* cubic Na3SbO3 (#217), V_O center, under the most favorable growth conditions for the defect: r2SCAN with HSE06 band edges (remark: further charges may be stable) formation energy with Fermi level at valence band top (charge +2) -1.07 eV, formation energy with Fermi level at valence band top (charge +1) -0.56 eV, formation energy with Fermi level at valence band top (charge 0) 1.28 eV
* trigonal ordered W0.5Mo0.5S2 (#164), H_i center, under the most favorable growth conditions for the defect: r2SCAN+rVV10 with HSE06 band edges formation energy with Fermi level at valence band top (charge +1) 1.40 eV, formation energy with Fermi level at valence band top (charge -1) 3.31 eV
* monoclinic rhodium diarsenide (#14), Si_As center, Wyckoff position 4e (0.16, 0.13, 0.82), at the chemical potential limit most favorable to the defect: r2SCAN with HSE06 band edges formation energy with Fermi level at valence band top (charge 0) 0.92 eV, formation energy with Fermi level at valence band top (charge -1) 0.93 eV
* SrThBr6 (Pmma), interstitial H, in the growth that favours it most: r2SCAN+rVV10 with HSE06 band edges formation energy with Fermi level at valence band top (charge +1) -0.32 eV, formation energy with Fermi level at valence band top (charge 0) 2.73 eV, formation energy with Fermi level at valence band top (charge -1) 4.14 eV
* monoclinic ordered CuGaSe1.5S0.5 (#5), Mg_Ga center, under the most favorable growth conditions for the defect: r2SCAN with HSE06 band edges formation energy with Fermi level at valence band top (charge 0) 0.91 eV, formation energy with Fermi level at valence band top (charge -1) 0.96 eV
* orthorhombic RbSmMo2O8 (#60), Mo_Sm center, under the most favorable growth conditions for the defect: r2SCAN with HSE06 band edges formation energy with Fermi level at valence band top (charge +2) -3.78 eV, formation energy with Fermi level at valence band top (charge +1) -1.73 eV, formation energy with Fermi level at valence band top (charge 0) 1.25 eV, formation energy with Fermi level at valence band top (charge -1) 6.26 eV
* orthorhombic LaPS (#62), As_S center, 4c position, (x, y, z) = (0.01, 0.25, 0.31), growth chemical potentials minimizing the defect's E_form: r2SCAN with HSE06 band edges formation energy with Fermi level at valence band top (charge +1) 1.02 eV, formation energy with Fermi level at valence band top (charge 0) 1.24 eV, formation energy with Fermi level at valence band top (charge -1) 1.52 eV
* CsCdP3O9 (Pnma), Ba on Cs's site, in the growth that favours it most: r2SCAN with HSE06 band edges formation energy with Fermi level at valence band top (charge +1) -2.76 eV, formation energy with Fermi level at valence band top (charge -1) 8.13 eV
* trigonal SrZn2Sb2 (#164), Sb_i center, under the most favorable growth conditions for the defect: r2SCAN+rVV10 with HSE06 band edges (remark: further charges may be stable) formation energy with Fermi level at valence band top (charge +1) 2.87 eV, formation energy with Fermi level at valence band top (charge 0) 3.04 eV, formation energy with Fermi level at valence band top (charge -1) 3.19 eV
* MgZnSe2 (I-42d), Mg vacancy, in the growth that favours it most: r2SCAN+rVV10 with HSE06 band edges (remark: further charges may be stable) formation energy with Fermi level at valence band top (charge +3) 1.43 eV, formation energy with Fermi level at valence band top (charge +2) 1.26 eV, formation energy with Fermi level at valence band top (charge 0) 2.50 eV, formation energy with Fermi level at valence band top (charge -1) 2.99 eV, formation energy with Fermi level at valence band top (charge -2) 4.55 eV
* tetragonal bismuth oxychloride, C_O center, under the most favorable growth conditions for the defect: r2SCAN+rVV10 with HSE06 band edges (remark: further charges may be stable) formation energy with Fermi level at valence band top (charge -2) 8.85 eV
* orthorhombic lithium metagermanate (#36), Mg_Li center, under the most favorable growth conditions for the defect: r2SCAN with HSE06 band edges formation energy with Fermi level at valence band top (charge +1) -3.16 eV, formation energy with Fermi level at valence band top (charge -1) 6.45 eV